CaRuRhSi2 (space group I-4m2) was studied in r²SCAN, at 300 K with vibrations, where its r2SCAN volume at 300 K including vibrational effects equals 16.89 Å³ per atom.
Within r²SCAN, at 300 K with vibrations, V6CoNi (space group Pm-3) is found to have a r2SCAN volume at 300 K including vibrational effects of 12.46 Å³ per atom.
WC-type HfS (space group P-6m2) was studied in r²SCAN, at 300 K with vibrations, where its r2SCAN volume at 300 K including vibrational effects equals 17.26 Å³ per atom.